Simulation summary

## Li3CrF6 [R3, #146], double counting: following, kelvin: 600
PBEsol+DMFT at 600 K, paramagnetic results
paramagnet's largest lasting local moment along one axis by DMFT: 2.9 μB
largest instantaneous local moment along one axis by DMFT: 3.02 μB